Ba3Gd2Sc2O9 (R32, #155)
functional: r2SCAN meta-GGA
total magnetic moment per formula unit: 0.00 μB

CsIrSn (P4/nmm, #129)
functional: GGA-PBE
magnetic moment per formula unit: 0.00 μB